Calculated properties

CoTi (space group No. 221) | GGA-PBEsol (remark: not the ground state) | unit cell volume: 25.37 Å³ | number of formula units Z: 1 | volume per atom: 12.68 Å³
AuPt3 (space group No. 166) | r²SCAN | volume of the conventional unit cell (hexagonal axes): 189.5 Å³ | number of formula units Z: 3